r2SCANh gives Ba2Nb2O7 (Cmcm) a theoretical E_gap of 3.8 eV.
r²SCAN predicts that ScMgPdIn (F-43m) has an imaginary part of the interband dielectric function at 3 eV of 12 and an imaginary part of the interband dielectric function at 5 eV of 9.2.
r²SCAN gives Sn4Pb2SeTe5 (P3m1) an E_f of -0.4 eV atom⁻¹.
r²SCAN predicts that Pd2Au3Al2 (C2/m) has a partial DOS of Pd 4d states at EF per eV and Pd atom of 0.17, a partial DOS of Au 5d states at EF per eV and Au atom of 0.076 and a partial DOS of Al 3p states at EF per eV and Al atom of 0.31.